At the r2SCAN+DMFT at 600 K with a fixed double counting level, tetragonal Mo$_{2}$VSi$_{2}$ (P4/mbm) (double counting: fixed, bands: r2scan, kelvin: 600) shows a relative DMFT spectral weight of the magnetic ions at the poorer gap edge (taken as 0 for no gap or a gap set by a wide band) of 0.00 %.

At the PBEsol level, monoclinic Cd$_{2}$PbSe$_{2}$S (Cm) shows a mean atomic volume of 29.9 Å^3/atom.

According to r2SCAN, a disordered solid solution of ScInGe$_{2}$O$_{7}$ (C2/m) has a mean atomic volume of 12.7 Å^3/atom.

At the r2SCAN with spin–orbit coupling level, n-type carriers in monoclinic V$_{2}$SnCaO$_{8}$ (C2/m) shows a S at carrier concentration 1e+18 cm⁻³ and T = 900 K of -799 uV/K, a S at carrier concentration 1e+19 cm⁻³ and T = 900 K of -600 uV/K, a S at carrier concentration 1e+20 cm⁻³ and T = 900 K of -402 uV/K and a S at carrier concentration 1e+21 cm⁻³ and T = 900 K of -200 uV/K.

At the r2SCAN level, orthorhombic ScSrRbF$_{6}$ (Imma) shows a size of the Sr NMR quadrupolar coupling C$_{Q}$ of 65.8 MHz, a highest NQR transition frequency for Sr of 10.2 MHz, an EFG V$_{zz}$ (Sc) of 5.80 ×10²¹ V/m², a η of the EFG at Sc of 0.13, a size of the Sc NMR quadrupolar coupling C$_{Q}$ of 30.9 MHz and a highest NQR transition frequency for Sc of 6.60 MHz.

According to the study of adsorption in HSE06 (starting from r2SCAN's structures), a (10$\bar{1}$1)-oriented surface of hexagonal niobium nitride (NbN) (P$\bar{6}$2m) has a H adsorption energy (HSE06) of -0.93 eV.

At the r2SCAN+rVV10 level, CaSnO$_{3}$(001) (Pnma) on a MgB$_{7}$(010) (Imma) substrate shows a W$_{sep}$ of 3.29 J/m2, a d$_{min}$ (film–substrate) of 1.45 Å and an interface dipole potential step ΔV of -0.256 eV.

According to r2SCAN+rVV10 with HSE06 band edges, 1L-InSe/NbN(100) (remark: the sheet didn't stay whole; this method failed a lab check: a barrier's change between two contacts, against spectra) has an n-type SBH of 0.358 eV and a p-type SBH of 2.054 eV.